Computed values

Within r2SCAN meta-GGA, lanthanum tantalate (No. 13) is found to have an energy above the hull (EAH) of 0.0 meV atom⁻¹, a cohesive energy (E_coh) of 7.39 eV/atom, a theoretical density of 7.69 g/cm3 and a ΔH_f (incl. SOC) of -3.516 eV/atom.
Within PET-OMAD-S (machine-learned potential), K2Ca2SbBi (No. 99) is found to have a modulus of rigidity (Hill average) of 10.12 GPa, a Young's modulus E in the Hill approximation of 25.56 GPa, a C11 of 39.92 GPa, a C12 of 2.60 GPa, a C13 of 11.61 GPa and a C33 of 30.40 GPa.
Within r2SCAN meta-GGA, Nd3UO6Cl3 (No. 176) is found to have a largest phonon frequency in the Brillouin zone of 713 cm-1, an average phonon frequency ⟨ω⟩ of 262 cm-1, a Θ_D from the first moment of the phonon DOS of 503 K, a width of the largest phonon bandgap of 87 cm-1, a zero-point energy (ZPE) of 48.7 meV atom⁻¹ and a specific heat at constant volume at 298 K of 0.316 kJ/(kg K).
The (201) surface of CuMg2O3 (No. 12) (O termination above CuMg2O, from the bulk band edges) was studied in HSE06 hybrid DFT, where its surface EA equals 2.29 eV.
Cd2Sn2Sb3P (No. 5) was studied in r2SCAN+rVV10, where its EFG tensor eigenvalue V_zz for Cd equals -4.72 ×10²¹ V/m², its EFG asymmetry parameter η at the Cd site equals 0.52, its EFG tensor eigenvalue V_zz for Sn equals -2.17 ×10²¹ V/m², its EFG asymmetry parameter η at the Sn site equals 0.62, its EFG tensor eigenvalue V_zz for P equals -5.67 ×10²¹ V/m² and its EFG asymmetry parameter η at the P site equals 0.82.
A neutral O-site vacancy in ferric titanate (No. 15) (Wyckoff site 8f, x = 0.08, y = 0.33, z = 0.45, O-rich chemical potential) was studied in r2SCAN+U, where its net moment change equals 0.0 μB.
Within r2SCAN meta-GGA, RbAgSeO4 (No. 173) is found to have an E_form of -1.02 eV/atom.
Within r2SCAN+rVV10 shifted to the HSE06 gap, K2NaRuCl6 (No. 12) is found to have a n(589 nm) nearly ⊥ ab of 1.92, a principal refractive index at 589 nm (3° from a) of 2.01 and a b-axis refractive index at 589 nm of 2.08.